First-principles data

With r2SCAN+U, we obtain for the (011) surface of BaCrP2O7 (P-1) (ending in O over O and Ba) a half the trace of the surface stress tensor (tensile positive) of 0.3 N/m.

With DFT-r2SCAN, we obtain for Zr7Te (Fm-3m, #225) a wavelength of the dip in reflectivity of 570 nm and a reflectance at the dip of 53 %.

Calculations on SrAu2F12 (P-4m2) with r2SCAN+rVV10 yield an average volume per atom of 16.0 Å³/atom.

Calculations on substitutional As on the Se site in Cu3PSe4 (I-42m, #121) (under the most favorable growth conditions for the defect) with r2SCAN with HSE06 band edges yield an energy of formation for net charge 0 with the electron chemical potential at the VBM of 1.15 eV and an energy of formation for net charge -1 with the electron chemical potential at the VBM of 1.37 eV.

With r2SCAN+rVV10, we obtain for AgMnP2Se6 (C2, #5) a D_calc of 4.93 g/cm³.

Calculations on CsCuThTe3(010) (Cmcm, #63) with r2SCAN+rVV10 yield a surface energy of 0.30 J m⁻².

Calculations on LiFeF4 (C2/c, #15) with DFT-HSE06 yield a maximum magnitude of the atomic-sphere moment μ(Fe) of 4.11 μB.

Calculations on K3ReTeO8 (R3m, #160) with DFT-r2SCAN yield a valence-band hole effective mass within the ab plane of 2.5 m_0.

Calculations on BaCaSnCl6 (P-31c, #163) with r2SCAN+rVV10 yield an energy above hull (E_hull) of 72 meV per atom, a cohesive energy Ec of 4.03 eV per atom, a D_calc of 2.93 g/cm³ and a formation enthalpy with spin-orbit coupling of -2.276 eV per atom.

With r2SCAN+rVV10, we obtain for As2Se2S (P21/c, #14) a net magnetic moment μ of 0.00 μ_B/atom.

Calculations on a P vacancy in ordered In0.75Ga0.25P (P-43m, #215) with DFT-HSE06 (remark: further charges may be stable) yield a trap level Et − Ev (1+/3+) of 0.21 eV, a trap depth Ec − Et (1+/3+) of 1.36 eV, a trap level Et − Ev (1-/1+) of 1.17 eV and a trap depth Ec − Et (1-/1+) of 0.40 eV.

Calculations on BiAlIrO6 (P-31c) with DFT-r2SCAN (remark: may be too low, without LO-TO splitting) yield a largest phonon frequency in the Brillouin zone of 702 1/cm.

With r2SCAN and r2SCAN+rVV10, we obtain for CuCd2GaTe4 (I-42m, #121) a static dielectric constant κ of 12.1.

Calculations on KNbO(SeO3)2 (Cmc21, #36) with r2SCAN+rVV10 yield a conduction-band effective mass along c of 1.0 m_0, an electron effective mass along the a axis of 7.6 m_0 and a b-axis electron effective mass of 12 m_0.

With rev-vdW-DF2, we obtain for CdGeTeO6 (P-31m, #162) ((0001) plane strained biaxially by -1.5%) an average volume per atom of 12.6 Å³/atom.

With r2SCAN+U+rVV10, we obtain for Co3(HPO3)2(OH)2 (R-3m, #166) (remark: the magnetic order is undecided) a net magnetic moment μ of 0.53 μ_B/atom.